Calculated properties

| Compound | Space group | Theory | Result |
|---|---|---|---|
| La3Rh3Bi4 | #220 | r2SCAN+rVV10 | volume of the conventional unit cell 1024 Å³; number of formula units Z 4 |
| Ce7Y2Pt2Pa2O24 | #71 | r²SCAN | volume of the conventional unit cell (Z = 2) 972.4 Å³ |